Calculated properties

DFT (r2SCAN) predicts that Mg$_{3}$Ag$_{7}$Ga$_{2}$ (I4/mmm) has a shortest Ag–Ga distance of 2.84 Å, a shortest Mg–Ag distance of 2.85 Å and a closest Ag–Ag contact distance of 2.91 Å.
DFT (r2SCAN) gives Ag$_{5}$Al$_{3}$ (Pmm2) a shortest Ag–Al distance of 2.76 Å and a closest Ag–Ag contact distance of 2.77 Å.
DFT (r2SCAN) gives Y$_{5}$MgCo$_{2}$ (Immm) a shortest Y–Co distance of 2.71 Å and a shortest Y–Mg distance of 3.52 Å.
r2SCAN+rVV10 gives La8As3PTe4 (R-3m) a shortest La–P distance of 3.00 Å, a shortest La–As distance of 3.04 Å and a shortest La–Te distance of 3.27 Å.
DFT (r2SCAN) predicts that Tl$_{2}$PbMnO$_{6}$ (R3) has a shortest Mn–O distance of 1.92 Å, a shortest Tl–O distance of 2.20 Å and a shortest Pb–O distance of 2.34 Å.
DFT (r2SCAN) gives Rh$_{2}$PdGa$_{3}$ (P4/mmm) a shortest Rh–Ga distance of 2.60 Å and a shortest Pd–Ga distance of 2.69 Å.
r2SCAN+rVV10 predicts that Ag$_{3}$VSe$_{3}$S (R3m) has a shortest V–S distance of 2.21 Å, a shortest V–Se distance of 2.40 Å and a shortest Ag–S distance of 2.46 Å.
DFT (r2SCAN) gives Pd$_{8}$Sn$_{2}$Bi (Immm) a shortest Pd–Sn distance of 2.68 Å, a closest Pd–Pd contact distance of 2.81 Å and a shortest Pd–Bi distance of 2.82 Å.
DFT (r2SCAN) gives Ba$_{3}$Ru$_{2}$OsO$_{9}$ (R$\bar{3}$m) a shortest Os–O distance of 1.98 Å, a shortest Ru–O distance of 1.99 Å and a shortest Ba–O distance of 2.90 Å.
DFT (r2SCAN) predicts that ZrTi$_{2}$InC (P4/mmm) has a shortest Ti–C distance of 2.13 Å, a shortest Zr–C distance of 2.29 Å and a shortest Zr–In distance of 3.01 Å.
r2SCAN+U gives Bi2NpO6 (Pnnm) a shortest Np–O distance of 1.84 Å and a shortest Bi–O distance of 2.15 Å.
DFT (r2SCAN) gives Mg$_{2}$ZnSb$_{2}$ (P3m1) a shortest Zn–Sb distance of 2.76 Å and a shortest Mg–Sb distance of 2.78 Å.